First-principles data

Nb$_{2}$MoRu (space group P4/mmm, No. 123) by DFT-LDA -> near-Fermi-level density of states (DOS, window half-width ≈ 0.2 eV) 0.503 states/eV per atom
C1b MnAuSn by r²SCAN (remark: without LO-TO splitting) -> highest optical phonon frequency at Γ 157 cm⁻¹
ScFe$_{4}$Ga$_{8}$ (space group I4/mmm, No. 139), double counting: fixed, bands: r2scan, kelvin: 600 by r2SCAN+DMFT at 600 K with a fixed double counting -> magnetic-ion character at the poorer band edge in DMFT, set to 0 if gapless or if a wide band determines the gap 0.00 %
RbDy(SeO4)2 (space group P-3) by r2SCAN shifted to the HSE06 gap -> ordinary-ray index of refraction at a wavelength of 589 nm 1.63, refractive index n in the crystallographic c direction at λ = 589 nm 1.65
Mg2Ir5ZnB2 (space group P4/mbm) by r²SCAN -> absorptive part of the interband relative permittivity at 3 eV 11, absorptive part of the interband relative permittivity at 5 eV 9.6
(1 1 0) La$_{3}$CoO$_{6}$ surface (space group Cmc2$_{1}$, No. 36), top layer O, then La, O and Co, from the bulk band edges by HSE -> surface ionization potential (IP) 5.20 eV
K$_{3}$Na$_{3}$VBr$_{8}$ (space group R$\bar{3}$m, No. 166) by r2SCAN+U+rVV10 -> net magnetic moment μ 0.20 Bohr magnetons per atom
ordered Ba$_{0.8}$Ca$_{0.2}$F$_{2}$ (space group I4/m, No. 87) by r²SCAN -> mean onsite force constant of the barium atoms 123 N/m, mean onsite force constant of the calcium atoms 90 N/m, mean onsite force constant of the fluorine atoms 61 N/m
CaCu$_{2}$O$_{4}$ (space group I4$_{1}$/a, No. 88) by r2SCAN+rVV10 -> V/N 10.8 Å³/atom
Mg$_{3}$Mn$_{4}$S$_{8}$ (space group C2/m, No. 12) by r²SCAN -> magnetisation μ$_{0M}$ 0.34 T, spin polarization P at the Fermi energy 100 %
amorphous SiN (atomic ratio Si:N = 42.9:57.1), hydrogen interstitial (H$_{i}$), ⟨…⟩ over sites by HSE (remark: this method missed its lab check in oxides; a learned potential made the glass; only 1 of 12 sites gave a value) -> vertical (Franck–Condon) -1 → 0 transition level above the VBM 0.01 eV, vertical trap depth below the conduction band edge for q = -1 → 0 3.91 eV
Sr$_{3}$GaN$_{3}$ (space group P6$_{3}$/m, No. 176), oxygen-for-nitrogen substitution (ON) by HSE -> (+/0) defect level above the top of the valence band 1.41 eV, (+/0) defect level below the bottom of the conduction band 0.02 eV